Simulation summary

Q: What does DFT (PBEsol) give for Ti7Ta2Sn2C6As2 [No. 10]?
A: The volume of the unit cell (38 atoms) is 508.4 Å³.

Q: What does HSE12s give for LaRh2Pt3 [No. 65]?
A: The volume of the unit cell (12 atoms) is 214.2 Å³ and the volume per atom is 17.85 Å³.

Q: What does r²SCAN+SOC give for Y4BSe2S [No. 65]?
A: The volume of the unit cell is 359.7 Å³ and the number of atoms in the cell is 16.

Task: estimate the rMS-RPBEl result for Ti2WB6 [No. 166].
Answer: volume of the unit cell (hexagonal axes) 232.4 Å³, number of atoms in the cell 27 and volume per atom 8.608 Å³

Task: estimate the PBE+D3(BJ) result for ReSTe [No. 164].
Answer: volume of the unit cell 242.9 Å³, number of formula units Z 4 and volume per atom 20.24 Å³

Q: What does r2SCAN meta-GGA give for LuPt2Au [No. 119]?
A: The volume of the unit cell (8 atoms) is 139.4 Å³.

Task: estimate the r2SCAN meta-GGA result for Dy3U2Ru4 [C2/m].
Answer: volume of the unit cell 393.7 Å³ and number of formula units Z 2

Task: estimate the r2SCAN meta-GGA result for Al2SnSe [I-42d].
Answer: volume of the unit cell 429.5 Å³ and number of atoms in the cell 16

Task: estimate the r2SCAN meta-GGA result for MoHfS4 [No. 65].
Answer: volume of the unit cell (12 atoms) 247.7 Å³

Task: estimate the SevenNet-0 (machine-learned potential) result for VNi4Si10 [No. 166].
Answer: volume of the unit cell (hexagonal axes) 618.1 Å³, number of atoms in the cell 45 and volume per atom 13.74 Å³

Task: estimate the r²SCANh result for brookite titania [No. 61].
Answer: volume of the unit cell (24 atoms) 254.9 Å³

Q: What does DFT (PBE) give for HfSi5N8 [No. 6]?
A: The volume of the unit cell is 162.8 Å³ and the number of formula units Z is 1.

Q: What does DFT (PBEsol) give for wurtzite SiGe [P63mc]?
A: The volume of the unit cell is 85.66 Å³ and the number of atoms in the cell is 4.

Task: estimate the PET-MAD-S 1.6 (machine-learned potential) result for CdHgSe2 [No. 160].
Answer: volume of the unit cell (hexagonal axes, 12 atoms) 352.0 Å³

Q: What does MACE-MPA-0 (machine-learned potential) give for Mo2CoNi2 [No. 107]?
A: The volume of the unit cell (Z = 2) is 127.6 Å³.

Task: estimate the DFT (PBE) result for zinc-blende InAs [F-43m].
Answer: volume of the unit cell (Z = 4) 239.7 Å³

Q: What does r2SCAN meta-GGA give for SrMg6Si4 [R-3c]?
A: The volume of the unit cell (hexagonal axes, Z = 6) is 1420 Å³.

Task: estimate the SevenNet-0 (machine-learned potential) result for CuPbF6 [No. 147] (remark: doubtful: it relaxed to a cell whose proportions differ from the given one's by over 8%).
Answer: volume of the unit cell 381.7 Å³ and number of formula units Z 3

Q: What does r²SCAN+U+rVV10 give for CsWCl6 [C2/c]?
A: The volume of the unit cell is 890.9 Å³ and the number of atoms in the cell is 32.

Task: estimate the r2SCAN meta-GGA result for Mg3SiO5 [No. 186].
Answer: volume of the unit cell 191.9 Å³ and number of formula units Z 2

Q: What does r²SCAN+rVV10 give for CdCoAl4O8 [No. 216]?
A: The volume of the unit cell (56 atoms) is 556.4 Å³.

Task: estimate the r²SCAN+U result for CsTlPuO4 [No. 74].
Answer: volume of the unit cell 602.3 Å³ and number of atoms in the cell 28

Q: What does HISS give for NbNi2Si3 [No. 115]?
A: The volume of the unit cell (6 atoms) is 83.18 Å³.

Q: What does r2SCAN meta-GGA give for W4Nb3Mo [Cm]?
A: The volume of the unit cell is 264.1 Å³, the number of formula units Z is 2 and the volume per atom is 16.50 Å³.